{"formula": "orthorhombic NaMnO2", "xc": "r2SCAN + spin-orbit coupling", "magnetocrystalline anisotropy K [MJ/m³]": 2.24, "anisotropy energy E_ani [meV per magnetic atom]": 0.60}
{"formula": "Mn4CoPt15", "sg": "P4/mmm", "xc": "r2SCAN + spin-orbit coupling", "magnetocrystalline anisotropy K [MJ/m³]": 0.60, "anisotropy energy E_ani [meV per magnetic atom]": 0.22, "magnetocrystalline anisotropy field μ₀H_A [T]": 1.8, "hardness parameter κ": 1.01, "upper limit of the energy product [kJ/m³]": 147, "total spin magnetisation (μ₀M_spin) [T]": 0.86}
{"formula": "MgMnVF6", "sg": "P42nm", "xc": "r2SCAN + spin-orbit coupling", "magnetocrystalline anisotropy K [MJ/m³]": -0.086, "anisotropy energy E_ani [meV per magnetic atom]": -0.029, "total spin magnetisation (μ₀M_spin) [T]": 0.21}
{"formula": "ScFe12", "sg": "I4/mmm", "xc": "r2SCAN + spin-orbit coupling", "magnetocrystalline anisotropy K [MJ/m³]": -0.18, "anisotropy energy E_ani [meV per magnetic atom]": -0.016, "total spin magnetisation (μ₀M_spin) [T]": 2.13}